Q: What does HSE06 with spin–orbit coupling give for hole carriers in carbon (Fd-3m)?
A: The thermopower S with 1e+18 carriers/cm³ at 600 K is 615 μV/K, the thermopower S with 1e+19 carriers/cm³ at 600 K is 417 μV/K, the thermopower S with 1e+20 carriers/cm³ at 600 K is 225 μV/K and the thermopower S with 1e+21 carriers/cm³ at 600 K is 73 μV/K.

Q: What does HSE06 with spin–orbit coupling give for electron transport in Lu1 O12 Y7 (I212121)?
A: The thermopower S with 1e+18 carriers/cm³ at 600 K is -499 μV/K, the thermopower S with 1e+19 carriers/cm³ at 600 K is -303 μV/K and the thermopower S with 1e+20 carriers/cm³ at 600 K is -128 μV/K.